Computed values

We ran r²SCAN with spin–orbit coupling on Y2CoCu (space group Amm2) and found that its spin-only magnetisation is 0.09 T. We ran r²SCAN with spin–orbit coupling on tetragonal Pt12Ni3Fe (space group P4/mmm, no. 123) and found that its spin-only magnetisation is 0.50 T. We ran r²SCAN with spin–orbit coupling on rhombohedral iron (Fe) (space group R-3m, no. 166) and found that its spin-only magnetisation is 2.66 T. When Fe (bcc, Im-3m) is measured, the saturation magnetisation is 2.145 T. We ran r²SCAN with spin–orbit coupling on monoclinic Cu2Pd7 (space group C2/m, no. 12) and found that its spin-only magnetisation is 0.09 T. We ran r²SCAN with spin–orbit coupling on orthorhombic CoLu2B6 (space group Pbam, no. 55) and found that its spin-only magnetisation is 0.17 T. We ran r²SCAN with spin–orbit coupling on triclinic Zn2MnP2O8 (space group P-1, no. 2) and found that its spin-only magnetisation is 0.39 T. When Fe2MnGa (space group I4/mmm) is calculated with r²SCAN with spin–orbit coupling, the spin-only magnetisation is 2.01 T. We ran r²SCAN with spin–orbit coupling on CrFe3B2 (space group Fmm2) and found that its spin-only magnetisation is 1.54 T. We ran r²SCAN with spin–orbit coupling on Nb4Fe2N (space group Fd-3m) and found that its spin-only magnetisation is 0.56 T. When tetragonal Ga2Co5V (space group I4/mmm, no. 139) is calculated with r²SCAN with spin–orbit coupling, the spin-only magnetisation is 0.91 T. When MgNiPd14 (space group Amm2) is calculated with r²SCAN with spin–orbit coupling, the spin-only magnetisation is 0.25 T. We ran r²SCAN with spin–orbit coupling on Y3Mn2Co7 (space group R-3m) and found that its spin-only magnetisation is 0.98 T. When cubic NiCoSc2 (space group Fm-3m, no. 225) is calculated with r²SCAN with spin–orbit coupling, the spin-only magnetisation is 0.20 T. When cubic CrAsTe (space group P213, no. 198) is calculated with r²SCAN with spin–orbit coupling, the spin-only magnetisation is 0.54 T. We ran r²SCAN with spin–orbit coupling on tetragonal InCo2FeC (space group P4/mmm, no. 123) and found that its spin-only magnetisation is 0.84 T. We ran r²SCAN with spin–orbit coupling on tetragonal Pd2Ni (space group I4/mmm, no. 139) and found that its spin-only magnetisation is 0.48 T. We ran r²SCAN with spin–orbit coupling on orthorhombic Ir3Co3Cr2 (space group Amm2, no. 38) and found that its spin-only magnetisation is 0.15 T. We ran r²SCAN with spin–orbit coupling on tetragonal Ni9Mn2As (space group P4/mmm, no. 123) and found that its spin-only magnetisation is 1.07 T. When tetragonal GdTl2NaF6 (space group I4/m, no. 87) is calculated with r²SCAN with spin–orbit coupling, the spin-only magnetisation is 0.47 T. When tetragonal Ni2MnV (space group P4/mmm, no. 123) is calculated with r²SCAN with spin–orbit coupling, the spin-only magnetisation is 0.46 T. We ran r²SCAN with spin–orbit coupling on tetragonal GaPt6Mn (space group P4/mmm, no. 123) and found that its spin-only magnetisation is 0.47 T. We ran r²SCAN with spin–orbit coupling on TiCo2Pt (space group P4/mmm) and found that its spin-only magnetisation is 0.42 T. When cubic CoMnSb (space group Fm-3m, no. 225) is calculated with r²SCAN with spin–orbit coupling, the spin-only magnetisation is 0.86 T. Experiment gives it a saturation moment per atom of 1.27 μB (Fm-3m superstructure of C1b, stoichiometric bulk sample). We ran r²SCAN with spin–orbit coupling on MnCo2 (space group C2/m) and found that its spin-only magnetisation is 2.35 T. We ran r²SCAN with spin–orbit coupling on cubic Cr5AlSe8 (space group F-43m, no. 216) and found that its spin-only magnetisation is 0.67 T. When monoclinic Ti2CrSe6 (space group C2/m, no. 12) is calculated with r²SCAN with spin–orbit coupling, the spin-only magnetisation is 0.15 T. We ran r²SCAN with spin–orbit coupling on Ta2MnRh (space group P4/mmm) and found that its spin-only magnetisation is 0.48 T. When tetragonal Co3Fe (space group I4/mmm, no. 139) is calculated with r²SCAN with spin–orbit coupling, the spin-only magnetisation is 2.15 T. We ran r²SCAN with spin–orbit coupling on monoclinic Pt3Ni4Fe (space group C2/m, no. 12) and found that its spin-only magnetisation is 0.81 T. When tetragonal Ru3MnTi4 (space group P4/mmm, no. 123) is calculated with r²SCAN with spin–orbit coupling, the spin-only magnetisation is 0.11 T. We ran r²SCAN with spin–orbit coupling on orthorhombic IrNi3 (space group Cmmm, no. 65) and found that its spin-only magnetisation is 0.64 T. When tetragonal Ga3Ir4NiLa2 (space group P-4m2, no. 115) is calculated with r²SCAN with spin–orbit coupling, the spin-only magnetisation is 0.06 T.